DFT results

Sr6Y2Ga4O15 (space group C2), substitutional Mg on the Y site, in the growth that favours it most; r2SCAN with HSE06 band edges; E_form (EF at midgap): -0.09 eV
Ti4RhC2S (space group P-6m2); DFT (r2SCAN); calculated energy band gap: 0.00 eV
Mo2Al (space group P-3m1); DFT (r2SCAN); D(EF): 0.47 per eV per atom
wurtzite aluminum nitride, complex of substitutional Hf on the Al site and substitutional Ge on the Al site; hybrid DFT (HSE06) (remark: shallow levels aren't counted); highest stable q: 2 e; minimum stable charge: -2 e